DFT results

We ran r2SCAN meta-GGA on MgCr2P4O14 in P-1 (remark: another spin order may be lower) and found that its magnetic moment is 6.01 μB/formula unit.
We ran r2SCAN meta-GGA on Zr2AcRbO6 in Pmn2_1 and found that its total magnetic moment is 0.00 μB per formula unit.